Computed values

Q: What does r2SCAN give for Nb₇Mo₅ (space group Cmmm, No. 65)?
A: The unit cell volume is 405.8 Å³ and the number of atoms in the cell is 24.

Q: What does PBEsol give for Ag4SnSe5 (space group I4/m)?
A: The unit cell volume is 413.8 Å³ and the number of formula units Z is 2.